Simulation summary

SG4 run on LaBiGa2O6 in R3 finished: conventional cell volume (hexagonal axes, 30 atoms) = 353.3 Å³, volume per atom = 11.78 Å³
AM05 run on HfCr2SiC4 in P3m1 finished: unit cell volume (Z = 1) = 90.26 Å³
r2SCAN meta-GGA run on ZnSc2Se4 in Fd-3m finished: cell volume (Z = 8) = 1331 Å³
DFT (PBEsol) run on Sc4Sb3Se in Pm-3m finished: unit cell volume (8 atoms) = 187.3 Å³
HISS run on Cs4Cu3Ag in Pmm2 finished: volume of the unit cell = 348.9 Å³, number of formula units Z = 1, volume per atom = 43.61 Å³
r2SCAN meta-GGA run on Mg8Sn in I4/mmm finished: cell volume V = 406.3 Å³, number of atoms in the cell = 18
r2SCAN meta-GGA run on BaCa2P2 in P-3m1 finished: cell volume = 154.6 Å³, number of atoms in the cell = 5, volume per atom = 30.91 Å³
r2SCAN meta-GGA run on FeGe in Pm-3m finished: cell volume V (2 atoms) = 23.34 Å³
r2SCAN meta-GGA run on BaSr2CaO4 in P4/mmm finished: unit cell volume = 141.4 Å³, number of formula units Z = 1, volume per atom = 17.67 Å³
r2SCAN+rVV10 run on CaPtSn in P4/nmm finished: volume of the conventional unit cell = 144.2 Å³, number of atoms in the cell = 6, volume per atom = 24.04 Å³
PET-MAD-S 1.6 (machine-learned potential) run on CdGeCS in Pmm2 finished: volume of the unit cell (Z = 1) = 71.63 Å³
r2SCAN meta-GGA run on CaZrO in R3m finished: unit-cell volume (hexagonal axes, 72 atoms) = 1240 Å³
r2SCAN meta-GGA run on Sc3CrGa3Ge2 in P-62m finished: unit-cell volume = 157.5 Å³, number of formula units Z = 1
r2SCAN meta-GGA run on Pt3Ni3Ge2Si in P-62m finished: volume of the conventional unit cell (9 atoms) = 119.1 Å³
MACE-MPA-0 (machine-learned potential) run on Cs2SnGeBr3Cl3 in Pmmm finished: volume of the conventional unit cell = 356.8 Å³, number of atoms in the cell = 10, volume per atom = 35.68 Å³
DFT-LDA run on zinc-blende BeS in F-43m finished: volume of the unit cell = 110.4 Å³, number of atoms in the cell = 8
PET-OMat-S (machine-learned potential) run on ZnAl2GeN4 in I-42m finished: unit cell volume = 178.5 Å³, number of atoms in the cell = 16
r2SCAN meta-GGA run on CaPdAlSi in R3m finished: conventional cell volume (hexagonal axes, 12 atoms) = 246.4 Å³
r2SCAN+rVV10 run on ZnMnCrTe3 in R3m finished: cell volume (hexagonal axes, 18 atoms) = 454.0 Å³
r2SCAN+D3(BJ)-ATM+SOC run on ThSi2-type YSi2 finished: unit cell volume = 227.0 Å³, number of formula units Z = 4
DFT (PBEsol) run on MgTiAu4 in P4/mmm finished: cell volume = 100.7 Å³, number of formula units Z = 1
DFT (PBEsol) run on Ta2V in P4/nmm finished: volume of the conventional unit cell = 97.14 Å³, number of formula units Z = 2
r2SCAN meta-GGA run on ordered PdIn0.5Ga0.5 in P6_3/mmc finished: unit cell volume (8 atoms) = 137.1 Å³
HSE06 hybrid DFT run on YNiSi in P6_3/mmc finished: volume of the unit cell = 108.7 Å³, number of formula units Z = 2
DFT (PBE) run on SrBiO2Br in I4mm finished: unit cell volume = 221.2 Å³, number of atoms in the cell = 10
PET-OMAD-S (machine-learned potential) run on PdInCl6 in P-1 finished: conventional cell volume = 180.7 Å³, number of formula units Z = 1
r2SCAN meta-GGA run on MgBCH in Pmn21 finished: unit cell volume (Z = 2) = 75.44 Å³
r2SCAN meta-GGA run on Fr2CsK3Cl6 in C2/m finished: volume of the unit cell = 900.1 Å³, number of formula units Z = 2, volume per atom = 37.51 Å³
DFT (PBE) run on ScGaN2 in P3m1 finished: conventional cell volume = 52.72 Å³, number of formula units Z = 1, volume per atom = 13.18 Å³
r2SCAN+SOC run on ScZrBi in P4/nmm finished: unit cell volume (6 atoms) = 146.2 Å³
r2SCAN+SOC run on SrBiO2I in Cmcm finished: volume of the conventional unit cell (20 atoms) = 466.7 Å³, volume per atom = 23.33 Å³
AM05 run on PbHg6Te7 in R3m finished: cell volume (hexagonal axes, Z = 3) = 1544 Å³